Computed values

Cr2Rh5 (C2/c, #15) | r²SCAN | unit cell volume (28 atoms) 379.4 Å³
Au2Nb5Ta3 (Amm2, #38) | PET-OMat-S (machine-learned potential) | unit cell volume 362.3 Å³ | number of formula units Z 2
Hg3Ta (P-6m2, #187) | r²SCAN | unit cell volume 82.06 Å³ | number of formula units Z 1 | volume per atom 20.51 Å³
In3Li5O4 (P2) | GGA-PBE | unit cell volume 195.7 Å³ | number of atoms in the cell 12
AgGaSSe (R3m) | PBE+D3(BJ) | unit cell volume (hexagonal axes, 12 atoms) 261.8 Å³
COZr2 (P63/mmc, #194) | r²SCAN | unit cell volume (16 atoms) 203.4 Å³
palladosilicide (Pd2Si) | revTPSS | unit cell volume 124.6 Å³ | number of atoms in the cell 9
henmilite (B2Ca2CuH12O12) | r²SCAN | unit cell volume (Z = 1) 243.0 Å³
Hg2S4Si (I-42m, #121) | SG4 | unit cell volume 337.1 Å³ | number of formula units Z 2 | volume per atom 24.08 Å³
Ho3NOSe2 (C2/m, #12) | r²SCAN | unit cell volume 568.4 Å³ | number of atoms in the cell 28
CO2 (Pa-3, #205) | HSE06+D3 | unit cell volume 183.7 Å³ | number of atoms in the cell 12
AsGaMo6 (Pm-3, #200) | PET-OMAD-S (machine-learned potential) | unit cell volume 118.3 Å³ | number of formula units Z 1
TlSbS2 (P21/c) | r²SCAN+rVV10 | unit cell volume (16 atoms) 444.2 Å³
Ba2O5RbRu (Immm, #71) | r²SCAN | unit cell volume (Z = 2) 307.1 Å³ | volume per atom 17.06 Å³
NaLi2SiF8 (P2/m) | r²SCAN | unit cell volume 127.4 Å³ | number of formula units Z 1
cubic AlN (F-43m, #216) | r²SCAN | unit cell volume 83.44 Å³ | number of formula units Z 4
Ge7S5Se2 (R-3m, #166) | GGA-PBEsol | unit cell volume (hexagonal axes, 42 atoms) 827.8 Å³
MgCu2-type Ni2Sc | GGA-PBEsol | unit cell volume (Z = 8) 316.0 Å³
CsCl-type MgPd (Pm-3m, #221) | GGA-PBEsol | unit cell volume 31.10 Å³ | number of atoms in the cell 2 | volume per atom 15.55 Å³
CaScHf2N4 (Imma) | GGA-PBEsol | unit cell volume (32 atoms) 381.3 Å³
FNi2P (P3m1, #156) | GGA-PBE | unit cell volume (Z = 1) 50.22 Å³ | volume per atom 12.56 Å³
MoS3TeW (P3m1, #156) | PET-OMAD-S+D3(BJ) (machine-learned potential) | unit cell volume 107.4 Å³ | number of atoms in the cell 6
KAlS2 (Cmc21) | HSEsol | unit cell volume 392.8 Å³ | number of atoms in the cell 16
CaH8MgZn2 (P-3, #147) | r²SCAN | unit cell volume (Z = 1) 133.3 Å³
scheelite-type CaO4Se | DFT-LDA | unit cell volume 283.2 Å³ | number of atoms in the cell 24 | volume per atom 11.80 Å³
Al3BSb4 (R3m, #160) | SevenNet-l3i5 (machine-learned potential) | unit cell volume (hexagonal axes) 654.1 Å³ | number of formula units Z 3 | volume per atom 27.25 Å³
AlO3Sb (Pm-3m, #221) | GGA-PBE | unit cell volume (Z = 1) 52.90 Å³
CaGeH2Sr2 (Cmcm, #63) | r²SCANh | unit cell volume (24 atoms) 571.4 Å³
As2HgK4 (R-3m, #166) | PBE+D3 | unit cell volume (hexagonal axes) 809.2 Å³ | number of formula units Z 3
Ag2MgO4Si (I-4, #82) | r²SCAN | unit cell volume (16 atoms) 207.1 Å³
Ni2O4Pd (Cmmm, #65) | HISS | unit cell volume (14 atoms) 147.5 Å³ | volume per atom 10.54 Å³
calcite CCaO3 | PBE+D3 | unit cell volume (hexagonal axes) 374.1 Å³ | number of atoms in the cell 30